First-principles data

A H_i center in monoclinic ZrO2 in P21/c was studied in HSE06, where its net spin moment at charge +1 equals 0 Bohr magnetons and its net spin moment at charge -1 equals 0 Bohr magnetons.
Within HSE06, the (Hf_Si + Vac_O) complex in low quartz (SiO2) is found to have a net spin moment at charge 0 of 0 Bohr magnetons and a net spin moment at charge -1 of 1 Bohr magnetons.
The (N_B + Vac_B) complex in hexagonal BN was studied in HSE06, where its net spin moment at charge +1 equals 2 Bohr magnetons, its net spin moment at charge 0 equals 1 Bohr magnetons and its net spin moment at charge -2 equals 1 Bohr magnetons.
Si on Ga's site next to interstitial F in InGaZnO4 in P2/m (an ordered alloy) was studied in HSE06 (remark: Si_Ga–F_i can rearrange into a lower defect), where its net spin moment at charge +1 equals 1 Bohr magnetons.